Compound	Symmetry	Method	Result
VCuZn	I4mm, #107	r2SCAN meta-GGA	V 3d contribution to N(E_F) in states per eV per V atom 0.82; Cu 3d contribution to N(E_F) in states per eV per Cu atom 0.099; Zn 3d contribution to N(E_F) in states per eV per Zn atom 0.010
VCuSi2	P4/nmm, #129	r2SCAN meta-GGA	V 3d contribution to N(E_F) in states per eV per V atom 0.59; Cu 3d contribution to N(E_F) in states per eV per Cu atom 0.022; Si 3p contribution to N(E_F) in states per eV per Si atom 0.026
Hf2Ru5B2Sb	P4/mbm	r2SCAN meta-GGA	Hf 5d contribution to N(E_F) in states per eV per Hf atom 0.28; Ru 4d contribution to N(E_F) in states per eV per Ru atom 0.33; B 2p contribution to N(E_F) in states per eV per B atom 0.096; Sb 5s contribution to N(E_F) in states per eV per Sb atom 0.007; Sb 5p contribution to N(E_F) in states per eV per Sb atom 0.069
Ag3In	P63/mmc	r2SCAN meta-GGA	Ag 4d contribution to N(E_F) in states per eV per Ag atom 0.055; In 5s contribution to N(E_F) in states per eV per In atom 0.12; In 5p contribution to N(E_F) in states per eV per In atom 0.60
VAlGe	P3212	r2SCAN meta-GGA	V 3d contribution to N(E_F) in states per eV per V atom 0.90; Al 3p contribution to N(E_F) in states per eV per Al atom 0.12; Ge 4s contribution to N(E_F) in states per eV per Ge atom 0.015; Ge 4p contribution to N(E_F) in states per eV per Ge atom 0.12
BaRh2SnP	I4mm	r2SCAN meta-GGA	Ba 5d contribution to N(E_F) in states per eV per Ba atom 0.52; Rh 4d contribution to N(E_F) in states per eV per Rh atom 0.30; Sn 5s contribution to N(E_F) in states per eV per Sn atom 0.037; Sn 5p contribution to N(E_F) in states per eV per Sn atom 0.40; P 3p contribution to N(E_F) in states per eV per P atom 0.22
BaAg2Ge2	I4/mmm, #139	r2SCAN meta-GGA	Ba 5d contribution to N(E_F) in states per eV per Ba atom 0.34; Ag 4d contribution to N(E_F) in states per eV per Ag atom 0.074; Ge 4s contribution to N(E_F) in states per eV per Ge atom 0.038; Ge 4p contribution to N(E_F) in states per eV per Ge atom 0.51
Ni2Nb9S6	P-62m, #189	r2SCAN meta-GGA	Ni 3d contribution to N(E_F) in states per eV per Ni atom 0.65; Nb 4d contribution to N(E_F) in states per eV per Nb atom 0.51; S 3p contribution to N(E_F) in states per eV per S atom 0.061